r2SCAN predicts that Mo₂Ni₆Ru₃W (C2/m) (biaxial ε∥ = -3.6%, (001) plane) has a minimum optical phonon frequency ω_min at the Γ point (imaginary modes negative) of 93.19 1/cm.